Computed values

r2SCAN+rVV10 predicts that RbFeS2 in C2/c has an electrons per atom (filled shells, Rb 4p) of 6.0, a band centre from the valence band top (filled shells, Rb 4p) of -10.60 eV, an electrons per atom (filled shells, Fe 3d) of 6.3, a band centre from the valence band top (filled shells, Fe 3d) of -3.64 eV, an electrons per atom (filled shells, S 3p) of 4.9 and a band centre from the valence band top (filled shells, S 3p) of -2.52 eV.